DFT results

## Y2InGaO6 (space group P-6m2)
DFT-PBEsol results
volume of the unit cell: 131.5 Å³
number of formula units Z: 1

## LaTiAlGe2 (space group I-4m2)
DFT (LDA) results
unit cell volume (Z = 2): 193.8 Å³